Computed values

Ga3AlP3Sb in P3m1, no. 156 / WC / unit-cell volume: 177.4 Å³ / number of formula units Z: 1 / volume per atom: 22.17 Å³